{"compound": "CuCd(SeO₃)₂", "space_group": "P2₁/c, #14", "method": "r2SCAN+U", "unit cell volume [Å³]": 571.2, "number of atoms in the cell": 40}
{"compound": "BaAg2S2", "space_group": "P-3m1", "method": "PBEsol", "unit cell volume (5 atoms) [Å³]": 115.1}
{"compound": "Rb₃HgClF₄", "space_group": "P4/mmm, #123", "method": "r2SCAN", "volume of the unit cell (9 atoms) [Å³]": 216.1, "volume per atom [Å³]": 24.01}
{"compound": "Hf₃Si₂ (hafnium silicide)", "space_group": "P4/mbm, #127", "method": "r2SCAN+rVV10", "conventional cell volume (Z = 2) [Å³]": 177.9}
{"compound": "Cu4Zn2SiGeS4Te4", "space_group": "Amm2", "method": "PBEsol", "cell volume [Å³]": 700.5, "number of formula units Z": 2}
{"compound": "intermetallic RePt₆Cu₂", "space_group": "P3̄m1, #164", "method": "r2SCAN+rVV10", "unit-cell volume (Z = 1) [Å³]": 128.7}
{"compound": "Ca2MgNiO6", "space_group": "P4/mmm", "method": "PET-OMat-S (machine-learned potential)", "cell volume V (10 atoms) [Å³]": 115.9}
{"compound": "InAlSb2", "space_group": "F-43m", "method": "PET-MAD-S 1.6 (machine-learned potential)", "cell volume V [Å³]": 2057, "number of atoms in the cell": 64, "volume per atom [Å³]": 32.14}
{"compound": "tetragonal LuO(OH)", "method": "HSE06", "cell volume V (16 atoms) [Å³]": 159.4}
{"compound": "PdCoNi₂Ge₂ (palladium cobalt nickel germanide)", "space_group": "P6̄m2, #187", "method": "HSE06", "volume of the conventional unit cell [Å³]": 74.08, "number of formula units Z": 1}
{"compound": "MgIn₂HfO₆ (magnesium indium hafnium oxide)", "space_group": "P3̄m1, #164", "method": "r2SCAN", "unit-cell volume [Å³]": 126.7, "number of atoms in the cell": 10}
{"compound": "Be₃Ga₂Hf₃O₁₂ (beryllium gallium hafnium oxide)", "space_group": "Ia3̄d, #230", "method": "r2SCAN", "conventional cell volume (160 atoms) [Å³]": 1493, "volume per atom [Å³]": 9.330}